Computed values

| formula | symmetry | functional | bulk modulus B [GPa] | experimental value |
|---|---|---|---|---|
| C11H9N5S | P-1 | r²SCAN+rVV10 | 15 | - |
| orthorhombic BiSbSe3 | - | r²SCAN+rVV10 | 30 | - |
| C15 UAl2 | - | r2SCAN | 81 | bulk modulus = 83 GPa |
| Ta2V3Fe | R-3m | r2SCAN | 208 | - |
| Li2Sn2S3 | C2/m | r2SCAN | 28 | - |
| Hf2Te3 | R-3 | r²SCAN+rVV10 | 62 | - |
| Sc5TiIn2 | Amm2 | r2SCAN | 72 | - |
| ReRu2 | P63/mmc | PET-OMat-S (machine-learned potential) | 306 | - |
| Cs3GeSe3 | C2/c | r²SCAN+rVV10 | 15 | - |
| Sc3Ga3Al | C2/m | r2SCAN | 87 | - |
| Ni3CuSi6 | R-3m | r2SCAN | 158 | - |
| LaZnGa6 | P4/mmm | r2SCAN | 72 | - |
| Sc4Tl2O | I4/mmm | r2SCAN | 88 | - |
| NbIr2B2 | Imm2 | r2SCAN | 299 | - |
| CuGeO3 | Cc | r²SCAN+U | 208 | CuGeO3 (Pmma): bulk modulus = 40 GPa |
| FeRhPd2Pt2 | Pmc21 | r2SCAN | 222 | - |
| Cu3InO6 | Cmmm | r2SCAN | 190 | - |
| ZnHg2STe2 | P3m1 | SG4 | 46 | - |
| L10 MnGa | - | r2SCAN | 100 | - |
| Hf3ZrO8 | P2 | r2SCAN | 182 | - |
| Pd3CoPtNi5 | Pm | EAM (force field) | 167 | - |
| Sn2PbGe3Te6 | P1 | r2SCAN | 29 | - |
| Cu4MnSi2S7 | C2 | r2SCAN | 85 | - |
| La4RhIr2 | C2/m | r2SCAN | 60 | - |